DFT results

Q: What does r2SCAN give for W2CoAl3 [R-3m]?
A: The unit cell volume (hexagonal axes, Z = 3) is 243.6 Å³.

Q: What does r2SCAN give for AsMgPSi [I2_12_12_1]?
A: The unit cell volume is 352.3 Å³ and the number of atoms in the cell is 16.

Task: estimate the AM05 result for Ga3InO6 [R-3].
Answer: unit cell volume (hexagonal axes) 338.8 Å³ and number of atoms in the cell 30

Q: What does r2SCAN+D3(BJ) give for C4H10Br2CuN10 [P-1]?
A: The unit cell volume is 287.3 Å³ and the number of formula units Z is 1.

Q: What does PBE give for NiAs-type palladium antimonide?
A: The unit cell volume is 84.51 Å³ and the number of atoms in the cell is 4.

Q: What does MACE-MPA-0 (machine-learned potential) give for wurtzite aluminum arsenide?
A: The unit cell volume is 94.04 Å³, the number of atoms in the cell is 4 and the volume per atom is 23.51 Å³.

Task: estimate the HSE06 result for Lu2Sc2GaAl3O12 [P-1].
Answer: unit cell volume 196.0 Å³ and number of formula units Z 1

Task: estimate the r2SCAN result for calcite-type strontium carbonate.
Answer: unit cell volume (hexagonal axes) 432.0 Å³ and number of formula units Z 6

Task: estimate the PET-OMAD-S+D3(BJ) (machine-learned potential) result for H2O3S [P1].
Answer: unit cell volume 131.0 Å³, number of atoms in the cell 12 and volume per atom 10.91 Å³

Task: estimate the r2SCAN result for Mg6SSe6Sn [R3m].
Answer: unit cell volume (hexagonal axes) 885.5 Å³ and number of atoms in the cell 42

Task: estimate the r2SCAN result for NiSn [Cmcm].
Answer: unit cell volume (8 atoms) 129.2 Å³ and volume per atom 16.15 Å³

Task: estimate the r2SCAN result for NiPd2Sn4 [R-3m].
Answer: unit cell volume (hexagonal axes, Z = 3) 424.7 Å³

Q: What does PBEsol give for TiMoRu2 [P4/mmm]?
A: The unit cell volume (Z = 1) is 56.97 Å³.

Q: What does PBE give for COTiZn [R3m]?
A: The unit cell volume (hexagonal axes, Z = 3) is 154.2 Å³.

Task: estimate the HSE06 result for HfO5W [C2/c].
Answer: unit cell volume 485.2 Å³ and number of formula units Z 4

Task: estimate the r2SCAN result for AlGaLi2Se4 [I-4].
Answer: unit cell volume 372.2 Å³ and number of formula units Z 2

Task: estimate the PBEsol result for Pb2SSe2Sn [Fmm2].
Answer: unit cell volume 642.4 Å³ and number of atoms in the cell 24

Q: What does HSE06 give for AsBa4BiPb2Sb2 [Pm]?
A: The unit cell volume is 411.9 Å³ and the number of atoms in the cell is 10.

Task: estimate the r2SCAN+rVV10 result for RbGePo3 [P-1].
Answer: unit cell volume 389.4 Å³ and number of atoms in the cell 10

Q: What does r2SCAN give for CoDy2Ga8 [P4/mmm]?
A: The unit cell volume is 193.3 Å³ and the number of atoms in the cell is 11.

Q: What does PBEsol give for CuSi4ZnZr2 [P-4m2]?
A: The unit cell volume is 122.2 Å³ and the number of atoms in the cell is 8.

Task: estimate the PBE result for zinc-blende ZnTe.
Answer: unit cell volume (Z = 4) 234.0 Å³

Task: estimate the r2SCAN+SOC result for Ca2In3Sn [Cm].
Answer: unit cell volume (12 atoms) 331.7 Å³

Task: estimate the PBEsol result for CdSeTeZn [R3m].
Answer: unit cell volume (hexagonal axes, 12 atoms) 337.1 Å³

Q: What does optB86b-vdW give for Ag4CdSc5 [P4/mmm]?
A: The unit cell volume is 200.3 Å³ and the number of formula units Z is 1.

Q: What does r2SCAN give for O8TiZr3 [Amm2]?
A: The unit cell volume is 263.6 Å³, the number of atoms in the cell is 24 and the volume per atom is 10.98 Å³.

Q: What does r2SCAN+rVV10 give for CdZnAs4 [P41]?
A: The unit cell volume is 598.1 Å³, the number of atoms in the cell is 24 and the volume per atom is 24.92 Å³.

Task: estimate the PBEsol result for hexagonal cadmium telluride [P6_3mc].
Answer: unit cell volume 135.5 Å³, number of atoms in the cell 4 and volume per atom 33.87 Å³

Task: estimate the LDA result for InMn3Pd4 [I4/mmm] (remark: not the ground state).
Answer: unit cell volume 230.2 Å³ and number of atoms in the cell 16

Q: What does r2SCAN+rVV10 give for LaRbTe3Zn [Cmcm]?
A: The unit cell volume (Z = 4) is 869.5 Å³.

Task: estimate the PBEsol result for Co3Cu3O8 [R-3m].
Answer: unit cell volume (hexagonal axes) 400.5 Å³, number of formula units Z 3 and volume per atom 9.536 Å³

Task: estimate the SevenNet-0 (machine-learned potential) result for Sb2Sn2O7 [Fd-3m].
Answer: unit cell volume 1199 Å³ and number of atoms in the cell 88